Computed values

Calculations on GaRuMn2 [P4/mmm] with DFT-r2SCAN yield a unit-cell volume of 54.97 Å³ and a number of atoms in the cell of 4.

Calculations on FeKRb2F5 [P4/nmm] with r2SCAN+U yield a unit-cell volume of 326.7 Å³, a number of atoms in the cell of 18 and a volume per atom of 18.15 Å³.

With PET-OMAD-S (machine-learned potential), we obtain for MoTiN2 [R-3m] a unit-cell volume (hexagonal axes, Z = 3) of 114.7 Å³.

Calculations on InCu3Te4 [I-42m] with r2SCAN+rVV10 yield a unit-cell volume of 432.3 Å³ and a number of formula units Z of 2.

With DFT-r2SCAN, we obtain for AgCeAsO [P4/nmm] a unit-cell volume of 142.5 Å³ and a number of atoms in the cell of 8.

With DFT-r2SCAN, we obtain for Al2Ag3TaTi4 [P4mm] a unit-cell volume (Z = 1) of 165.5 Å³.

Calculations on Yb5Si3C [P63/mcm] with DFT-r2SCAN yield a unit-cell volume (Z = 2) of 385.6 Å³.

Calculations on PdNi2Ge2 [Immm] with DFT-r2SCAN yield a unit-cell volume (10 atoms) of 135.0 Å³ and a volume per atom of 13.50 Å³.

Calculations on BiO2 [I41/amd] with DFT-r2SCAN yield a unit-cell volume (12 atoms) of 211.3 Å³ and a volume per atom of 17.60 Å³.

Calculations on AgBa2 [P-3m1] with PET-OMAD-S (machine-learned potential) yield a unit-cell volume (Z = 1) of 150.4 Å³ and a volume per atom of 50.14 Å³.

Calculations on Al3GaPSb2As [Pm] with DFT-PBE yield a unit-cell volume of 207.7 Å³, a number of formula units Z of 1 and a volume per atom of 25.97 Å³.

With WC, we obtain for NbTaCN [P-6m2] a unit-cell volume (Z = 2) of 88.22 Å³ and a volume per atom of 11.03 Å³.

Calculations on tetragonal RuNb with DFT-r2SCAN yield a unit-cell volume (Z = 1) of 31.54 Å³.

Calculations on wurtzite-derived Mg2SbN3 [Cmc2_1] with DFT-HSE06 yield a unit-cell volume of 322.6 Å³ and a number of formula units Z of 4.

With DFT-PBE, we obtain for γ′-GaNi3 a unit-cell volume (Z = 1) of 46.07 Å³.

Calculations on HfCu2Cs2Se4 [P1] with DFT-PBEsol yield a unit-cell volume (18 atoms) of 514.0 Å³.

Calculations on inverse spinel ferrous orthotitanate [Imma] with DFT-PBE yield a unit-cell volume (Z = 4) of 302.7 Å³ and a volume per atom of 10.81 Å³.

With SevenNet-0 (machine-learned potential), we obtain for Cr2Fe3CoGa2C2 [Fmmm] a unit-cell volume (40 atoms) of 440.3 Å³.

Calculations on CsP2 [Cmcm] with r2SCAN+rVV10 yield a unit-cell volume (Z = 4) of 418.7 Å³.

Calculations on InMn2NaTe4 [I-42m] with DFT-PBE yield a unit-cell volume of 551.0 Å³ and a number of formula units Z of 2.

With DFT-PBEsol, we obtain for MnCoO3 [R-3] a unit-cell volume (hexagonal axes) of 273.7 Å³ and a number of formula units Z of 6.

Calculations on barium zirconium oxide [Imma] with rigid-ion Morse (force field) (remark: doubtful) yield a unit-cell volume of 295.6 Å³, a number of atoms in the cell of 20 and a volume per atom of 14.78 Å³.

Calculations on InCuScY [F-43m] with DFT-PBEsol yield a unit-cell volume of 341.4 Å³, a number of formula units Z of 4 and a volume per atom of 21.34 Å³.

Calculations on GaMn3 [Pm-3n] with DFT-r2SCAN (remark: doubtful) yield a unit-cell volume (Z = 2) of 122.9 Å³.

Calculations on Ti2Nb5 [R-3m] with DFT-HSE06 yield a unit-cell volume (hexagonal axes, Z = 3) of 369.2 Å³.

Calculations on SnAu2Ba2 [Immm] with DFT-PBEsol yield a unit-cell volume (Z = 2) of 290.9 Å³ and a volume per atom of 29.09 Å³.

With PET-OMat-S (machine-learned potential), we obtain for aluminium antimonide [P4_2/mnm] a unit-cell volume (8 atoms) of 254.9 Å³.

Calculations on Ti5CN4 [R-3m] with DFT-r2SCAN yield a unit-cell volume (hexagonal axes, Z = 3) of 288.3 Å³ and a volume per atom of 9.610 Å³.

With DFT-PBEsol, we obtain for Rh3CuCa2 [R-3m] a unit-cell volume (hexagonal axes, 18 atoms) of 306.9 Å³.

With PET-OMat-S+D3(BJ) (machine-learned potential), we obtain for β-quartz GeO2 [P6222] a unit-cell volume (9 atoms) of 149.0 Å³ and a volume per atom of 16.55 Å³.

With r2SCAN+rVV10, we obtain for Nb2O3F3 [Cm] a unit-cell volume of 513.0 Å³ and a number of formula units Z of 4.

With DFT-PBEsol, we obtain for Bi2Sc3Te [P-3m1] a unit-cell volume of 153.6 Å³ and a number of atoms in the cell of 6.